## trigonal BaAlSiH (space group P3m1)
PET-MAD-S 1.6 (machine-learned potential) results
cell volume per atom: 21.2 Å3/atom

## PoOI2 (space group P21/m)
DD-r2SCANH with spin-orbit coupling results
difference between the lowest direct and fundamental band gaps (E_dir − E_g) in DD-r2SCANH: 0.52 eV

## rhombohedral Fe4AlCr3O12 (space group R32)
r2SCAN linear response, mean field results
mean-field Néel temperature T_N from linear-response theory: 1227 K

## Cs2LiGdBr6 (space group Fm-3m)
PBE results
formation enthalpy: -1.84 eV/atom

## tetragonal NiCu2Zn (space group P4/mmm), uniaxial strain ε = +1.6% along [110]
optB88-vdW results
DOS near E_F (about ±0.2 eV): 0.279 states/eV per atom
average electron speed at the Fermi level: 6.502 10⁵ m/s

## TaPdAu (space group Pnma), element: Au
r2SCAN, harmonic results
r2SCAN frequency of the lowest optical mode at Γ (negative values denote imaginary frequencies): 68 1/cm
highest Γ-point phonon frequency without LO-TO splitting (r2SCAN): 187 1/cm
r2SCAN frequency of the softest cell-doubling mode (imaginary shown as negative): 37 1/cm
softest unstable phonon frequency calculated with the r2SCAN functional (negative, or 0 if there is none): 0 1/cm
r²SCAN maximum phonon frequency ω_max: 195 1/cm
mean phonon wavenumber at the r²SCAN level: 129 1/cm

## rhombohedral ScAl5N6 (space group R3), V_{N}^0 (site 2 of 4), vs. pure elements, 24 atoms/cell
r2SCAN results
formation enthalpy: 5.46 eV

## hexagonal Mo3Co3As2P (space group P-62m)
PBE results
magnetic moment: 0.00 μB per atom